Computed values

formula, symmetry, case, theory, result, measured
HfTaMn2, P4/mmm, -, r²SCAN, net magnetic moment 0.14 μB/atom, -
zircon-type HfSiO4, -, Al_{Si}–P_{Si} pair, PBE0, transition level above valence band (+1/0) 0.80 eV, -
alpha-MoO3, No. 62, p-type transport, HSE06 + spin-orbit coupling, Seebeck coefficient at 300 K (doping 1e+18 per cm³) 661 μV/K; Seebeck coefficient at 300 K (doping 1e+19 per cm³) 463 μV/K; Seebeck coefficient at 300 K (doping 1e+20 per cm³) 268 μV/K; Seebeck coefficient at 300 K (doping 1e+21 per cm³) 90 μV/K, -
rhombohedral La2S3, No. 167, -, HSE06, computed band gap 3.65 eV, La2S3 (phase not stated): band gap = 2.7 eV